Task: estimate the r²SCAN result for Ag2MgGeO4 (I-4) (remark: signs depend on the cell's orientation).
Answer: ions' part of the Pockels coefficient (r63) 2.63 pm/V, ions' part of the Pockels coefficient (r41) -0.19 pm/V, ions' part of the Pockels coefficient (r13) -1.20 pm/V and ions' part of the Pockels coefficient (r51) -0.38 pm/V

Task: estimate the r²SCAN result for Ag2AlBS4 (I-4) (remark: signs depend on the cell's orientation).
Answer: ions' part of the Pockels coefficient (r41) -0.91 pm/V, ions' part of the Pockels coefficient (r63) -0.69 pm/V, ions' part of the Pockels coefficient (r51) 0.07 pm/V and ions' part of the Pockels coefficient (r13) 0.04 pm/V

Q: What does r2SCAN and r2SCAN+rVV10 give for 3R-MoSe2 (R3m) (remark: signs depend on the cell's orientation)?
A: The ions' part of the Pockels coefficient (r33) is 0.08 pm/V, the ions' part of the Pockels coefficient (r51) is 0.01 pm/V, the ions' part of the Pockels coefficient (r22) is 0.11 pm/V and the ions' part of the Pockels coefficient (r13) is 0.01 pm/V.

Q: What does r²SCAN give for K2NdP5O15 (Cc) (remark: signs depend on the cell's orientation)?
A: The ions' part of the Pockels coefficient (r33) is 0.69 pm/V, the ions' part of the Pockels coefficient (r13) is -0.46 pm/V, the ions' part of the Pockels coefficient (r62) is 0.51 pm/V, the ions' part of the Pockels coefficient (r23) is 0.37 pm/V, the ions' part of the Pockels coefficient (r11) is -0.26 pm/V and the ions' part of the Pockels coefficient (r51) is -0.19 pm/V.